{"formula": "AgMg2InSe4", "sg": "I-42m", "case": "Ag-site Sm", "xc": "HSE06", "remark": "further charges may be stable; 4f levels left out", "(2+/0) thermodynamic transition level above the valence band edge [eV]": 1.91, "(2+/0) thermodynamic transition level below the conduction band edge [eV]": 0.30}